rhombohedral In4GaN3As2 (space group R3m, No. 160); PET-MAD-S 1.6 (machine-learned potential); wavenumber of the lowest-lying optical phonon at the Brillouin zone centre (negative if imaginary) 31.44 cm⁻¹
orthorhombic RTP (RbTiO(PO4)) (space group Pna2_1, No. 33), Cl at the O position, 4a position (0.22, 0.55, 0.68), optimal growth conditions for forming this defect; r2SCAN with HSE06 band edges; ΔH_f (E_F = E_VBM + E_g/2) -0.10 eV
chalcopyrite silver thioaluminate; HSE06; calculated minimum vertical gap between the valence and conduction bands 3.19 eV; calculated band gap including spin-orbit coupling 3.18 eV [expt.: band gap 3.13 eV (chalcopyrite)]
tetragonal YInGa2 (space group P4/mmm, No. 123); r²SCAN; unscreened Drude plasma energy 6.53 eV; minimum unscreened ħω_p over polarizations 6.20 eV; lowest plasmon energy ħω_pl 13.44 eV; −ε′/ε″ (633 nm) 0.51; solar absorptance α_s (opaque) 28 %; visible transmittance T_vis at a film thickness of 10 nm 15 %
hexagonal Ta2Fe3Si (space group P6_3/mmc, No. 194); r²SCAN; log-log slope of magnetic moment versus volume 2.13; bulk modulus of elasticity 203 GPa
rhombohedral Fe(SO4)2 (space group R3, No. 146); r2SCAN+U; in-plane (ab) hole effective mass 15 m_0; hole effective mass along c 31 m_0
rhombohedral MgCoMn3O8 (space group R-3m, No. 166); r2SCAN+U; magnetic polarization J 0.49 T
rhombohedral Sr3W2O9 (space group R-3m, No. 166); DD-RSH-CAM; calculated E_g^dir 5.285 eV
tetragonal BiGaO3 (space group P4mm, No. 99); r2SCAN+rVV10; formation enthalpy -1.74 eV/atom
Cs2NaVO4 (space group P21/m); r²SCAN; formation enthalpy -2.38 eV/atom
orthorhombic La3Pt2Zn2Ge4 (space group Immm, No. 71), neutral vacancy on the La sublattice, 4j site at (0.5, 0, 0.36), La-rich conditions; r²SCAN; formation energy of the unrelaxed defect 4.53 eV; change in net magnetic moment 0.0 μ_B
Ca2SnPb3Te6 (space group C2); vdW-DF3-opt1 (remark: doubtful: it includes the strain energy of another functional's geometry); enthalpy of mixing ΔH_mix from the Immm end members CaPb2Te3 and CaSn2Te3 0.765 meV/atom